Crystal, Symmetry, lab value, Method, Remark, B/G ratio, Longitudinal elastic wave velocity (vl) [km/s], Speed of sound (transverse waves) [km/s], vm [km/s], Debye temperature θD [K], Theoretical minimum κL [W/m-K]
cubic CaS4Sc2, Fd-3m, -, r2SCAN meta-GGA, -, 4.83, 5.84, 2.35, 2.67, 276, 0.71
tetragonal AlSi3Sr2Zn4, P-4m2, -, r2SCAN meta-GGA, "metallic, and in good metals electrons carry most of the heat", 1.58, 5.20, 3.05, 3.38, 375, 0.88
cubic B12Yb, Fm-3m, Debye temperature = 1187 K, r2SCAN meta-GGA, -, 1.05, 10.0, 6.51, 7.14, 1063, 3.2
FeRh5Cu2, I4/mmm, -, r2SCAN meta-GGA, "metallic, and in good metals electrons carry most of the heat", 2.33, 5.66, 2.95, 3.31, 418, 1.2